At the r2SCAN meta-GGA level, HfAlGe [Cmcm] shows a bulk modulus B0 of 115 GPa.
According to PET-MAD-S 1.6 (machine-learned potential), rhombohedral WSnCu6SeS7 [R3m] has a bulk modulus B0 of 58 GPa.
At the r2SCAN+rVV10 level, trigonal InSb2Se3 [P-3m1] shows a bulk modulus B0 of 32 GPa.
According to r2SCAN+rVV10, tetragonal SnZn2Se4 [I-42m] has a bulk modulus B0 of 40 GPa.
According to r2SCAN meta-GGA, tetragonal ZnIr2HfLa [I-4m2] has a bulk modulus B0 of 135 GPa.
According to r2SCAN meta-GGA, V2CoIr2CuAl2 [P-4m2] has a bulk modulus B0 of 221 GPa.
According to MACE-MPA-0 (machine-learned potential), hexagonal Ru3Ta4 [P6/mmm] has a bulk modulus B0 of 235 GPa.
According to r2SCAN meta-GGA, Ag2AsSe3 [P-1] has a bulk modulus B0 of 23 GPa.
At the MACE-MPA-0 (machine-learned potential) level, trigonal Al3Ga5N7As [P3m1] shows a bulk modulus B0 of 133 GPa.
At the r2SCAN meta-GGA level, rhombohedral Sn3MgCu2S8 [R-3m] shows a bulk modulus B0 of 72 GPa.
According to r2SCAN+U, monoclinic CoZnO3 [C2/c] has a bulk modulus B0 of 176 GPa.
According to r2SCAN+U, orthorhombic Mn3Ba4O10 [Cmce] has a bulk modulus B0 of 111 GPa.